Crystal; Space group; Theory; Result
Sr3BiAlO6; P2_1/c; r2SCAN meta-GGA; "mean Bader effective charge QB of Sr 1.58 e; mean Bader effective charge QB of Bi 1.65 e; mean Bader effective charge QB of Al 2.57 e; mean Bader effective charge QB of O -1.50 e"
perovskite LaInO3; -; r2SCAN meta-GGA; "mean Bader effective charge QB of La 2.15 e; mean Bader effective charge QB of In 1.94 e; mean Bader effective charge QB of O -1.36 e"
Na4Y3InO8; R-3m; r2SCAN meta-GGA; "mean Bader effective charge QB of Na 0.86 e; mean Bader effective charge QB of Y 2.16 e; mean Bader effective charge QB of In 1.85 e; mean Bader effective charge QB of O -1.47 e"
K4PdP2S8; P-1; r²SCAN+rVV10; "mean Bader effective charge QB of K 0.83 e; mean Bader effective charge QB of Pd 0.35 e; mean Bader effective charge QB of P 1.61 e; mean Bader effective charge QB of S -0.86 e"
MnRh3Al4; Pmmm; r2SCAN meta-GGA; "mean Bader effective charge QB of Mn -0.53 e; mean Bader effective charge QB of Rh -2.29 e; mean Bader effective charge QB of Al 1.85 e"
SrGe2O5; Cmce; r2SCAN meta-GGA; "mean Bader effective charge QB of Sr 1.67 e; mean Bader effective charge QB of Ge 2.49 e; mean Bader effective charge QB of O -1.33 e"
Y2Cr4Co3C3; C2/c; r2SCAN meta-GGA; "mean Bader effective charge QB of Y 1.68 e; mean Bader effective charge QB of Cr 0.89 e; mean Bader effective charge QB of Co -0.72 e; mean Bader effective charge QB of C -1.59 e"
Sc6NpO12; R-3; r²SCAN+U; "mean Bader effective charge QB of Sc 2.11 e; mean Bader effective charge QB of Np 2.84 e; mean Bader effective charge QB of O -1.29 e"